compound & space group & system & theory & result \\
\hline
Se3 Sr1 Zr1(001) & #62 & top layer Se, then Sr & r²SCAN+rVV10 & displacement of surface selenium atoms away from the middle of the slab -0.03 angstrom \\
Ti3O3N2 & Cmcm & (100) surface, ending in Ti3O3N2 over Ti3O3N2 & r2SCAN meta-GGA & displacement of surface titanium atoms away from the middle of the slab -0.13 angstrom; displacement of surface nitrogen atoms away from the middle of the slab 0.01 angstrom \\
O6 Sr1 W2(021) & #12 & top layer O, then O and W & r²SCAN+U & displacement of surface oxygen atoms away from the middle of the slab -0.19 angstrom \\
Co2CrGa & Fm-3m & (111) surface, ending in half a plane of Ga over Co & r2SCAN meta-GGA & displacement of surface gallium atoms away from the middle of the slab -0.14 angstrom \\